Compound, Symmetry, Theory, Result
ordered Cd0.375Zn0.625S0.625Se0.375, P3m1, PET-OMat-S+D3(BJ) (machine-learned potential), shear modulus (Hill average) 23.22 GPa; Young's modulus (Hill average) 62.04 GPa; elastic constant C11 94.62 GPa; elastic constant C12 49.59 GPa; elastic constant C13 41.23 GPa; elastic constant C33 115.6 GPa
ordered CuIn0.5Ga0.5Se2, I-4, r2SCAN, shear modulus (Hill average) 10.94 GPa; Young's modulus (Hill average) 28.91 GPa; elastic constant C11 47.55 GPa; elastic constant C12 36.12 GPa; elastic constant C13 13.29 GPa
Co3Ta2, Fdd2, PET-OMat-S (machine-learned potential), shear modulus (Hill average) 62.42 GPa; Young's modulus (Hill average) 171.1 GPa; Poisson's ratio (Hill average) 0.370; longitudinal speed of sound in a polycrystal 4.771 km/s; transverse speed of sound in a polycrystal 2.165 km/s; elastic Debye temperature 305.7 K
C5H4F2OS2, C2/c, rVV10, shear modulus (Hill average) 4.90 GPa; Young's modulus (Hill average) 12.68 GPa; Poisson's ratio (Hill average) 0.295